Simulation summary

Within HSE, MgRuSi2O6 [No. 12] is found to have a unit cell volume (Z = 2) of 214.8 Å³. Within SevenNet-0 (machine-learned potential), Sc6In2ON [No. 123] is found to have a cell volume of 177.3 Å³, a number of formula units Z of 1 and a volume per atom of 17.73 Å³. LaPdGe2 [No. 63] was studied in r²SCAN, where its cell volume V (16 atoms) equals 338.7 Å³. Within r2SCAN+rVV10, CdMn2Br6 [No. 162] is found to have a cell volume V (Z = 1) of 245.7 Å³. Within r²SCAN, Ni2GaAs [Pmn21] is found to have a unit-cell volume (8 atoms) of 107.0 Å³ and a volume per atom of 13.38 Å³. ZrVC [No. 122] was studied in PET-MAD-S 1.6 (machine-learned potential), where its unit cell volume (24 atoms) equals 334.5 Å³. Within r²SCAN, Zr2HgAl [No. 123] is found to have a unit cell volume of 80.45 Å³ and a number of formula units Z of 1. Zn2ReAs3O13 [No. 147] was studied in r2SCAN+rVV10, where its cell volume V (Z = 2) equals 418.0 Å³ and its volume per atom equals 11.00 Å³. Within GGA-PBEsol, InGaO3 [No. 155] is found to have a volume of the unit cell (hexagonal axes, Z = 6) of 335.5 Å³. Within PET-OMat-S (machine-learned potential), Ba4OBr6 [No. 186] is found to have a unit-cell volume of 773.3 Å³, a number of formula units Z of 2 and a volume per atom of 35.15 Å³. Within GGA-PBEsol, Al4SeS3 [Pm] (remark: doubtful) is found to have a conventional cell volume of 187.6 Å³ and a number of atoms in the cell of 8. aluminum monotelluride (AlTe) [No. 194] was studied in r2SCAN+D3(BJ), where its unit cell volume equals 98.60 Å³ and its number of formula units Z equals 2.